Calculated properties

r2SCAN+rVV10 run on PS3Sn (space group R-3) finished: unit-cell volume (hexagonal axes, 30 atoms) = 719.0 Å³, volume per atom = 23.97 Å³
r2SCAN meta-GGA run on H3O3Pb (space group P1) finished: unit cell volume = 145.7 Å³, number of atoms in the cell = 14
DFT (PBEsol) run on BaO6Sc2Zr (space group I-42m) finished: volume of the conventional unit cell = 255.0 Å³, number of atoms in the cell = 20
PET-OMAD-S (machine-learned potential) run on MoNb2W2 (space group C2/m) finished: unit-cell volume = 162.7 Å³, number of atoms in the cell = 10
DFT (PBEsol) run on ThNb2C3 (space group Immm) finished: unit-cell volume (12 atoms) = 164.4 Å³
DFT (PBEsol) run on Ba2O7Sb2 (space group Imma) finished: unit-cell volume = 649.3 Å³, number of atoms in the cell = 44
DFT (PBEsol) run on Ga5Al3PSb7 (space group Pmm2) finished: unit cell volume = 440.1 Å³, number of atoms in the cell = 16, volume per atom = 27.51 Å³
DFT (PBEsol) run on AlCrFe2 (space group P4/mmm) finished: unit cell volume = 43.65 Å³, number of atoms in the cell = 4
DFT-LDA run on Zr3Ir2RhAl3 (space group P-62m) finished: volume of the unit cell (Z = 1) = 149.6 Å³, volume per atom = 16.63 Å³
DFT-LDA run on HHfN (space group F-43m) finished: volume of the unit cell = 118.1 Å³, number of atoms in the cell = 12
PET-MAD-S 1.6 (machine-learned potential) run on Re3Ta (space group P2/m) finished: volume of the conventional unit cell (Z = 1) = 61.73 Å³
DFT (PBE) run on LaSbTe (space group P4/nmm) finished: unit-cell volume (Z = 2) = 188.7 Å³
MACE-MPA-0 (machine-learned potential) run on FeMnNiPt (space group Cmmm) finished: volume of the unit cell = 209.6 Å³, number of formula units Z = 4, volume per atom = 13.10 Å³
DFT (PBE) run on CsCl-type AgGd finished: unit cell volume = 50.10 Å³, number of formula units Z = 1
MACE-MPA-0 (machine-learned potential) run on TiNbGa2 (space group Pmmm) finished: cell volume V = 64.31 Å³, number of formula units Z = 1, volume per atom = 16.08 Å³
r2SCAN meta-GGA run on shandite-type Co3InS2Sn finished: unit cell volume (hexagonal axes, Z = 3) = 323.2 Å³